Simulation summary

We ran r2SCAN+rVV10 on BrCl5Fr2Sn [I4mm] and found that its shortest Sn–Cl bond length is 2.45 angstrom, its shortest Sn–Br bond length is 2.61 angstrom and its shortest Fr–Cl bond length is 3.71 angstrom.
We ran r2SCAN and HSE06 on Gd2O11Ti4 [C2/c] and found that its frequency ω of the strongest infrared-active mode is 250 1/cm, its highest infrared intensity among the vibrational modes is 2226 km/mol, its infrared intensity sum is 22790 km/mol and its highest polar longitudinal optical phonon frequency is 855 1/cm.
We ran r2SCAN+U on CeI6LiRb2 [Fm-3m] and found that its E_above_hull is 52 meV/atom and its mass per unit volume is 4.01 g/cm3.
We ran r2SCAN+U on the (100) face of As2BaO8V [P2_1/c] (O termination above O, O and BaAs) and found that its occupied surface-state energy referenced to the valence band top is 0.49 eV and its tensile surface stress τ averaged over in-plane directions is -0.4 N/m.
We ran r2SCAN+U on Ni3Fe2Sb(PO4)6 [R3] and found that its mass per unit volume is 3.79 g/cm3.
We ran r²SCAN on MgPd5Se [P4/mmm] and found that its L* (CIELAB colour) is 82, its redness (a*) is 3, its CIE b* is 5 and its chroma (C*ab) is 6.
We ran r²SCAN on HgSn4 [P6/mmm] and found that its G is 16 GPa and its elastic modulus is 43 GPa.
We ran r2SCAN+U+rVV10 on KTlNiCl6 [P-31c] and found that its net spin moment is 0.22 μ_B/atom.